Calculated properties

According to the Bethe-Salpeter equation (on r²SCAN's bands, from G0W0's gap), ZrTi3O8 (I-42d) (gap: G0W0) has a calculated photon energy of the first bright exciton (counted from G0W0's gap) of 4.02 eV.